DFT results

## SrCo4Sb12 (space group Im-3)
r2SCAN results
local magnetic moment on Sr: 0.03 μB
local magnetic moment on Co: 0.59 μB

## YScCu2O2S2 (space group P4mm)
PBEsol results
lowest ω_opt(Γ) (< 0 if imaginary): 45.03 1/cm
average high-frequency dielectric constant: 8.124
orientationally averaged refractive index in the long-wavelength limit: 2.850

## Mg3Ir4Sn (space group I4/mmm)
r2SCAN results
net magnetization: 0.00 μB per atom

## Sr2Ca3P4 (space group P21/c)
r2SCAN results
K_0: 52 GPa